Simulation summary

| Crystal | Symmetry | Functional | Volume of the conventional unit cell [Å³] | Number of atoms in the cell |
|---|---|---|---|---|
| orthorhombic ZnHgCd₂Se₂S₂ | Pmm2 | Stillinger-Weber (force field) | 200.1 | 8 |
| orthorhombic SiAsSe | Pnna | HSE06+D3 | 571.7 | 24 |